Crystal	Symmetry	Functional	Remark	Result
Cr15BiLaSr15O64	P-4	r²SCAN	-	volume of the conventional unit cell 1341 Å³; number of atoms in the cell 96; volume per atom 13.97 Å³
zinc blende tin monocarbide	-	PET-OMAD-S (machine-learned potential)	-	cell volume V 127.5 Å³; number of atoms in the cell 8
Ag3ZrSi	C2/m	r²SCAN	-	volume of the unit cell (160 atoms) 2795 Å³; volume per atom 17.47 Å³
L12 Zn3Mn	-	HSE	not the ground state	cell volume 59.98 Å³; number of formula units Z 1
AlGa4LuLa2O12	Ibca	r²SCAN	-	conventional cell volume 1926 Å³; number of atoms in the cell 160
fluorite-type In2Au	-	r²SCAN	-	cell volume V 282.5 Å³; number of formula units Z 4
Au2RbPSe4	I222	GGA-PBEsol	-	cell volume V (16 atoms) 446.6 Å³; volume per atom 27.91 Å³
Ag2SrTe2	I4/mmm	BEEF-vdW	-	cell volume 291.4 Å³; number of atoms in the cell 10